Simulation summary

formula; symmetry; functional; remark; ΔEf [eV/atom]; measured
Li₃NbO₄ (lithium niobium oxide); I4̄3m, #217; HSE; doubtful: it includes the strain energy of another functional's geometry; -2.55; -
Y₄Au₃Zn intermetallic; P4/mmm, #123; vdW-DF-cx; doubtful: it includes the strain energy of another functional's geometry; -0.76; -
La₄RuCl₅ (lanthanum ruthenium chloride); C2/m, #12; r2SCAN+rVV10; -; -2.01; -
Zn₂MoO₄(SeO₃); P2₁, #4; r2SCANh; -; -1.62; -
ZrTi₂VN₄ (zirconium titanium vanadium nitride); R3m, #160; rSCAN; doubtful: it includes the strain energy of another functional's geometry; -1.73; -
BaVO₃(IO₃); P1, #1; r²SCAN; -; -1.93; -
C₁₄H₁₄S₂; P2₁, #4; r2SCAN+rVV10; -; -0.03; -
CaNbF₆ (calcium niobium fluoride); P1̄, #2; r²SCAN; -; -3.62; -
W₅B₂₁ (tungsten boride); P6₃/m, #176; r2SCAN+rVV10; -; -0.23; -
Cr₃(P₂O₇)₂; P1̄, #2; r2SCAN+U; -; -2.43; -
PtO₂ (platinum oxide); R3̄m, #166; optB86b-vdW; -; -0.57; PtO2 (phase not stated): formation enthalpy = -134 kJ/mol (298 K)
V₅Cr₆Al intermetallic; Immm, #71; r²SCAN; -; -0.02; -
Ga₄SnSe₇ (gallium tin selenide); Pc, #7; r²SCAN; -; -0.67; -
BaSrPd₄Sn₂ intermetallic; P6̄m2, #187; r²SCAN; -; -0.73; -
MgSc₃Pt₂ intermetallic; P4/mmm, #123; GGA-PBEsol; -; -0.84; -
B1 NaI; -; rVV10; -; -1.30; formation enthalpy = -287.9 kJ/mol (rock salt (B1), 298 K)
Al2TeSe4; I4/m; r2SCAN+rVV10; -; -0.72; -
Y₃Pt₂Ga₉ intermetallic; Immm, #71; r²SCAN; -; -0.76; -
Al₃GaSe₂S₂; Pm, #6; PET-OMat-S+D3(BJ) (machine-learned potential); -; -0.75; -
BaSO4; Pnma; GGA-PBEsol; -; -2.35; formation enthalpy = -1473.2 kJ/mol (298 K)
LaTaO₄ (lanthanum tantalum oxide); Pbca, #61; r²SCAN; -; -3.50; -
La₂CuAgGe₂ (lanthanum copper silver germanide); P6̄m2, #187; r2SCAN+SOC; -; -0.72; -
YAuOS; R3̄m, #166; r²SCAN; -; -2.01; -
Fe4RhPt; Cmmm; r²SCAN; -; -0.21; -
CsNdSnS₄ (cesium neodymium tin sulfide); P2₁/m, #11; r2SCAN+rVV10; -; -1.46; -
Ca₅V₃O₁₂(O₂); P6₃/m, #176; r²SCAN; -; -2.90; -
Fe₂Co₃Ge (iron cobalt germanide); P3̄m1, #164; r²SCAN; -; -0.20; -
KCd₄BiAs₄ (potassium cadmium bismuth arsenide); P2/m, #10; r2SCAN+rVV10; -; -0.24; -
SrNb2V2O11; Cm; r²SCAN; -; -2.87; -
C₇H₅FN₃S₄; P4̄2₁m, #113; r2SCAN+rVV10; -; -0.01; -
NbZnPt₂ intermetallic; P4/mmm, #123; HSE; -; -0.46; -
MgCuPtAl intermetallic; F4̄3m, #216; r2SCAN+SOC; doubtful: it includes the strain energy of another functional's geometry; -0.64; -